Calculated properties

Mo4TcO14 (R-3m, no. 166)
functional: r2SCAN+U
cell volume V (hexagonal axes, 57 atoms): 841.3 Å³
volume per atom: 14.76 Å³

cotunnite-type SrH2 (Pnma)
functional: r²SCAN
cell volume V: 178.0 Å³
number of atoms in the cell: 12

W2Mo5 (C2/m, no. 12)
functional: MACE-MPA-0 (machine-learned potential)
cell volume V: 220.9 Å³
number of atoms in the cell: 14
volume per atom: 15.78 Å³

YGaGe2 (P4/mmm, no. 123)
functional: r²SCAN
cell volume V: 78.52 Å³
number of formula units Z: 1
volume per atom: 19.63 Å³